First-principles data

KTl3Mo2O8 (P-3m1) was studied in DFT-r2SCAN, where its density of states effective mass for electrons equals 2.5 m_e, its CB effective density of states at 300 K equals 9.9e+19 cm^-3, its energy of the next conduction band above the lowest one equals 0.00 eV, its effective hole mass equals 1.0 m_e, its m_dh* equals 1.0 m_e and its N_V (300 K) equals 2.7e+19 cm^-3.
CsAgCu2I4 (I222) was studied in r2SCAN+rVV10, where its density of states effective mass for electrons equals 0.42 m_e, its CB effective density of states at 300 K equals 6.9e+18 cm^-3, its energy of the next conduction band above the lowest one equals 0.69 eV, its effective hole mass equals 2.1 m_e, its m_dh* equals 2.1 m_e and its N_V (300 K) equals 7.9e+19 cm^-3.
Y3Ga5ZrO14 (P321) was studied in DFT-r2SCAN, where its density of states effective mass for electrons equals 0.44 m_e, its CB effective density of states at 300 K equals 7.3e+18 cm^-3, its energy of the next conduction band above the lowest one equals 1.02 eV, its effective hole mass equals 5.1 m_e, its m_dh* equals 12 m_e and its N_V (300 K) equals 1e+21 cm^-3.
Within DFT-r2SCAN, CaSnF6 (R-3) is found to have a density of states effective mass for electrons of 0.75 m_e, a CB effective density of states at 300 K of 1.6e+19 cm^-3, an energy of the next conduction band above the lowest one of 3.97 eV, an effective hole mass of 16 m_e, a m_dh* of 27 m_e and a N_V (300 K) of 3.5e+21 cm^-3.
BaIn2O4 (Pnma) was studied in DFT-r2SCAN, where its density of states effective mass for electrons equals 0.28 m_e, its CB effective density of states at 300 K equals 3.7e+18 cm^-3, its energy of the next conduction band above the lowest one equals 1.34 eV, its effective hole mass equals 4.4 m_e, its m_dh* equals 13 m_e and its N_V (300 K) equals 1.1e+21 cm^-3.
Within DFT-r2SCAN, AcZnSbO5 (C2/c) is found to have a density of states effective mass for electrons of 0.32 m_e, a CB effective density of states at 300 K of 4.6e+18 cm^-3, an energy of the next conduction band above the lowest one of 2.68 eV, an effective hole mass of 2.4 m_e, a m_dh* of 6.1 m_e and a N_V (300 K) of 3.7e+20 cm^-3.
Within r2SCAN+rVV10, SrMnGe2S6 (C2/c) is found to have a density of states effective mass for electrons of 4.3 m_e, a CB effective density of states at 300 K of 2.2e+20 cm^-3, an energy separation to the next conduction band of the same spin of 0.04 eV, an effective hole mass of 2.9 m_e, a m_dh* of 5.3 m_e and a N_V (300 K) of 3.1e+20 cm^-3.
Within r2SCAN+rVV10, Rb2PaPo3 (C2/m) is found to have a density of states effective mass for electrons of 14 m_e, a CB effective density of states at 300 K of 1.4e+21 cm^-3, an energy separation to the next conduction band of the same spin of 0.01 eV, a m_dh* of 27 m_e, a N_V (300 K) of 3.5e+21 cm^-3 and a ΔE to next VB (same spin) of 0.88 eV.
TiBrCl2 (Amm2) was studied in r2SCAN+U+rVV10, where its density of states effective mass for electrons equals 17 m_e, its CB effective density of states at 300 K equals 1.7e+21 cm^-3, its energy separation to the next conduction band of the same spin equals 0.00 eV, its effective hole mass equals 2.4 m_e, its m_dh* equals 4.9 m_e and its N_V (300 K) equals 2.8e+20 cm^-3.
Within r2SCAN+U+rVV10, K2NaMnCl6 (I4/m) is found to have a density of states effective mass for electrons of 5.2 m_e, a CB effective density of states at 300 K of 3e+20 cm^-3, an opposite-spin CB edge relative to the overall CB minimum of 2.49 eV, an effective hole mass of 3.0 m_e, a m_dh* of 1.8 m_e and a N_V (300 K) of 6.3e+19 cm^-3.
Within r2SCAN+rVV10, C11H11Cl2N3O3 (P-1) is found to have a density of states effective mass for electrons of 6.1 m_e, a CB effective density of states at 300 K of 3.8e+20 cm^-3, an energy of the next conduction band above the lowest one of 0.04 eV, an effective hole mass of 3.0 m_e, a m_dh* of 5.2 m_e and a N_V (300 K) of 3e+20 cm^-3.
K3AsSe3 (P213) was studied in r2SCAN+rVV10, where its density of states effective mass for electrons equals 14 m_e, its CB effective density of states at 300 K equals 1.3e+21 cm^-3, its energy of the next conduction band above the lowest one equals 0.00 eV, its effective hole mass equals 8.9 m_e, its m_dh* equals 12 m_e and its N_V (300 K) equals 1e+21 cm^-3.
(NH4)3(HSO4)(SO4) (C2) was studied in r2SCAN+rVV10, where its density of states effective mass for electrons equals 0.53 m_e, its CB effective density of states at 300 K equals 9.8e+18 cm^-3, its energy of the next conduction band above the lowest one equals 1.34 eV, its m_dh* equals 21 m_e, its N_V (300 K) equals 2.4e+21 cm^-3 and its valence-band separation E_v1 − E_v2 equals 0.01 eV.
Ba3CuNb2O9 (C2/m) was studied in DFT-r2SCAN, where its density of states effective mass for electrons equals 4.7 m_e, its CB effective density of states at 300 K equals 2.6e+20 cm^-3, its energy separation to the next conduction band of the same spin equals 1.45 eV, its effective hole mass equals 1.5 m_e, its m_dh* equals 4.5 m_e and its N_V (300 K) equals 2.4e+20 cm^-3.
Li4MnTaO6 (C2) was studied in r2SCAN+U, where its density of states effective mass for electrons equals 2.4 m_e, its CB effective density of states at 300 K equals 9.2e+19 cm^-3, its energy separation to the next conduction band of the same spin equals 2.15 eV, its opposite-spin CB edge relative to the overall CB minimum equals 1.24 eV, its effective hole mass equals 2.7 m_e and its m_dh* equals 1.9 m_e.
Within r2SCAN+rVV10, C12H14Cl2N2Pd (P-1) is found to have a density of states effective mass for electrons of 18 m_e, a CB effective density of states at 300 K of 1.9e+21 cm^-3, an energy of the next conduction band above the lowest one of 0.26 eV, a m_dh* of 23 m_e, a N_V (300 K) of 2.7e+21 cm^-3 and a valence-band separation E_v1 − E_v2 of 0.23 eV.